formula & symmetry & functional & remark & magnetic moment [μB per formula unit] \\
\hline
YMnFeGe$_{2}$ (yttrium manganese iron germanide) & #119 & HSE & other calculations of this phase find no net moment & 6.75 \\
FeRu$_{4}$Al$_{5}$ intermetallic & #123 & r²SCAN & - & 0.00 \\
TlLa$_{2}$SbO$_{6}$ & #14 & r²SCAN & - & 0.00 \\
Sm$_{2}$Rh$_{6}$BC & #225 & mBEEF & doubtful: the cell isn't fully relaxed; another spin order may be lower & 9.51 \\
L10 CuAu & - & GGA-PBE & - & 0.00 \\
CaHg3 & P63/mmc & r²SCAN & - & 0.00 \\
Zr$_{3}$AlN (zirconium aluminum nitride) & #63 & r²SCAN & - & 0.00 \\
Rh$_{3}$Sn intermetallic & #139 & GGA-PBE & - & 0.00 \\
Cs$_{4}$TlPb$_{2}$BiO$_{6}$ & #160 & HSE & - & 0.00 \\
SnO (tin oxide) & #61 & r2SCAN+rVV10 & - & 0.00 \\
FeRuPd$_{2}$ intermetallic & #156 & r²SCAN & doubtful; another spin order may be lower & 2.33 \\
U$_{4}$N$_{4}$ICl$_{3}$ & #107 & GGA-PBEsol & another spin order may be lower & 8.00 \\